{"compound": "AgPtGaO₄", "space_group": "No. 74", "method": "r2SCAN shifted to the HSE06 gap", "calculated onset above band gap [eV]": 0.53, "onset of direct absorption at 10 per μm [eV]": 2.98, "direct absorption at 589 nm [per μm]": 0.00, "efficiency of an ideal solar cell 0.5 μm thick by direct absorption [%]": 7.3}
{"compound": "SbP₄O₁₂", "space_group": "No. 4", "method": "r2SCAN shifted to the HSE06 gap", "calculated onset above band gap [eV]": 0.07, "onset of direct absorption at 10 per μm [eV]": 1.33, "direct absorption at 589 nm [per μm]": 0.00, "efficiency of an ideal solar cell 0.5 μm thick by direct absorption [%]": 18.3}
{"compound": "AgBrCl₆", "space_group": "No. 2", "method": "r2SCAN+rVV10 shifted to the HSE06 gap", "calculated onset above band gap [eV]": 0.02, "onset of direct absorption at 10 per μm [eV]": 1.66, "direct absorption at 589 nm [per μm]": 23, "efficiency of an ideal solar cell 0.5 μm thick by direct absorption [%]": 30.9}
{"compound": "Li₃Dy₂ErSe₆", "space_group": "No. 12", "method": "r2SCAN shifted to the HSE06 gap", "remark": "4f levels left out", "calculated onset above band gap [eV]": 1.17, "onset of direct absorption at 10 per μm [eV]": 3.59, "direct absorption at 589 nm [per μm]": 0.00, "efficiency of an ideal solar cell 0.5 μm thick by direct absorption [%]": 0.7}
{"compound": "ruthenium tetrabromide (RuBr₄)", "space_group": "No. 65", "method": "r2SCAN+rVV10 shifted to the HSE06 gap", "calculated onset above band gap [eV]": 0.11, "onset of direct absorption at 10 per μm [eV]": 1.70, "direct absorption at 589 nm [per μm]": 38, "efficiency of an ideal solar cell 0.5 μm thick by direct absorption [%]": 28.0}
{"compound": "SrSb₂Se₄", "space_group": "No. 63", "method": "r2SCAN+rVV10 shifted to the HSE06 gap", "calculated onset above band gap [eV]": 0.28, "onset of direct absorption at 10 per μm [eV]": 1.38, "direct absorption at 589 nm [per μm]": 34, "efficiency of an ideal solar cell 0.5 μm thick by direct absorption [%]": 11.4}
{"compound": "Tl₂SrZrSe₄", "space_group": "No. 10", "method": "r2SCAN+rVV10 shifted to the HSE06 gap", "calculated onset above band gap [eV]": 1.08, "onset of direct absorption at 10 per μm [eV]": 2.12, "direct absorption at 589 nm [per μm]": 9.3, "efficiency of an ideal solar cell 0.5 μm thick by direct absorption [%]": 7.0}
{"compound": "Rb₃NaCu₂F₉", "space_group": "No. 164", "method": "r2SCAN shifted to the HSE06 gap", "calculated onset above band gap [eV]": 0.06, "onset of direct absorption at 10 per μm [eV]": 1.04}
{"compound": "CsLiSiP2", "space_group": "C2/m", "method": "r2SCAN+rVV10 shifted to the HSE06 gap", "calculated onset above band gap [eV]": 0.31, "onset of direct absorption at 10 per μm [eV]": 2.91, "direct absorption at 589 nm [per μm]": 0.83, "efficiency of an ideal solar cell 0.5 μm thick by direct absorption [%]": 20.3}
{"compound": "ZrTiCo2Sb2", "space_group": "Pm", "method": "r2SCAN shifted to the HSE06 gap", "calculated onset above band gap [eV]": 0.56, "onset of direct absorption at 10 per μm [eV]": 2.18, "direct absorption at 589 nm [per μm]": 2.8, "efficiency of an ideal solar cell 0.5 μm thick by direct absorption [%]": 17.4}
{"compound": "CsBiCdTe₃", "space_group": "No. 63", "method": "r2SCAN+rVV10 shifted to the HSE06 gap", "calculated onset above band gap [eV]": 0.28, "onset of direct absorption at 10 per μm [eV]": 1.95, "efficiency of an ideal solar cell 0.5 μm thick by direct absorption [%]": 24.1}
{"compound": "Cu₃AuS₂", "space_group": "No. 1", "method": "r2SCAN shifted to the HSE06 gap", "calculated onset above band gap [eV]": 0.58, "onset of direct absorption at 10 per μm [eV]": 2.41, "direct absorption at 589 nm [per μm]": 5.0, "efficiency of an ideal solar cell 0.5 μm thick by direct absorption [%]": 16.2}
{"compound": "La₄MgTi₃O₁₂", "space_group": "No. 2", "method": "r2SCAN+U shifted to the HSE06 gap", "calculated onset above band gap [eV]": 0.14, "onset of direct absorption at 10 per μm [eV]": 1.82, "efficiency of an ideal solar cell 0.5 μm thick by direct absorption [%]": 26.6}
{"compound": "Sr₃Ce₂ZrAs₆", "space_group": "No. 12", "method": "r2SCAN+rVV10 shifted to the HSE06 gap", "calculated onset above band gap [eV]": 0.59, "onset of direct absorption at 10 per μm [eV]": 1.34, "direct absorption at 589 nm [per μm]": 46, "efficiency of an ideal solar cell 0.5 μm thick by direct absorption [%]": 13.3}
{"compound": "Li5SbS4", "space_group": "Immm", "method": "r2SCAN shifted to the HSE06 gap", "calculated onset above band gap [eV]": 0.38, "onset of direct absorption at 10 per μm [eV]": 3.05, "direct absorption at 589 nm [per μm]": 0.00, "efficiency of an ideal solar cell 0.5 μm thick by direct absorption [%]": 13.4}
{"compound": "K2BaUTe4", "space_group": "P2/m", "method": "r2SCAN+rVV10 shifted to the HSE06 gap", "calculated onset above band gap [eV]": 0.71, "onset of direct absorption at 10 per μm [eV]": 2.70, "direct absorption at 589 nm [per μm]": 0.41, "efficiency of an ideal solar cell 0.5 μm thick by direct absorption [%]": 11.7}
{"compound": "PdBrF", "space_group": "R-3m", "method": "r2SCAN+rVV10 shifted to the HSE06 gap", "calculated onset above band gap [eV]": 0.41, "onset of direct absorption at 10 per μm [eV]": 3.01, "direct absorption at 589 nm [per μm]": 0.00, "efficiency of an ideal solar cell 0.5 μm thick by direct absorption [%]": 10.2}
{"compound": "Rb₂PbUSe₄", "space_group": "No. 10", "method": "r2SCAN+rVV10 shifted to the HSE06 gap", "calculated onset above band gap [eV]": 0.38, "onset of direct absorption at 10 per μm [eV]": 2.87, "direct absorption at 589 nm [per μm]": 0.00, "efficiency of an ideal solar cell 0.5 μm thick by direct absorption [%]": 10.6}
{"compound": "Tl₂CuCl₃F", "space_group": "No. 65", "method": "r2SCAN shifted to the HSE06 gap", "calculated onset above band gap [eV]": 0.21, "onset of direct absorption at 10 per μm [eV]": 3.36, "direct absorption at 589 nm [per μm]": 0.00, "efficiency of an ideal solar cell 0.5 μm thick by direct absorption [%]": 5.8}
{"compound": "C₁₈H₁₀BF₂N₃", "space_group": "No. 2", "method": "r2SCAN+rVV10 shifted to the HSE06 gap", "calculated onset above band gap [eV]": 0.00, "onset of direct absorption at 10 per μm [eV]": 2.08, "efficiency of an ideal solar cell 0.5 μm thick by direct absorption [%]": 20.9}
{"compound": "Cs₄SrSn₃Se₉", "space_group": "No. 146", "method": "r2SCAN+rVV10 shifted to the HSE06 gap", "calculated onset above band gap [eV]": 0.11, "onset of direct absorption at 10 per μm [eV]": 2.96, "direct absorption at 589 nm [per μm]": 0.00, "efficiency of an ideal solar cell 0.5 μm thick by direct absorption [%]": 8.3}
{"compound": "ZnIrTeO₆", "space_group": "No. 163", "method": "r2SCAN shifted to the HSE06 gap", "calculated onset above band gap [eV]": 0.07, "onset of direct absorption at 10 per μm [eV]": 1.42, "efficiency of an ideal solar cell 0.5 μm thick by direct absorption [%]": 28.9}
{"compound": "CeAcBeN₃", "space_group": "No. 11", "method": "r2SCAN shifted to the HSE06 gap", "calculated onset above band gap [eV]": 0.39, "onset of direct absorption at 10 per μm [eV]": 2.38, "direct absorption at 589 nm [per μm]": 2.7, "efficiency of an ideal solar cell 0.5 μm thick by direct absorption [%]": 19.4}
{"compound": "LiRhI₄", "space_group": "No. 12", "method": "r2SCAN+rVV10 shifted to the HSE06 gap", "calculated onset above band gap [eV]": 0.56, "onset of direct absorption at 10 per μm [eV]": 2.01, "direct absorption at 589 nm [per μm]": 24, "efficiency of an ideal solar cell 0.5 μm thick by direct absorption [%]": 16.4}